First-principles data

TiGe2O6 in C2/c | r²SCAN | hole polaron coupling constant α 4.5 | Frohlich parameter (electron) 3.6
magnesium germanium phosphide in I-42d, No. 122 | r²SCAN | hole polaron coupling constant α 0.27 | Frohlich parameter (electron) 0.26
BaCuScS3 in Cmcm, No. 63 | r²SCAN | hole polaron coupling constant α 1.6 | Frohlich parameter (electron) 1.5
HfZrO4 in P-4m2 | r²SCAN | hole polaron coupling constant α 3.7 | Frohlich parameter (electron) 2.8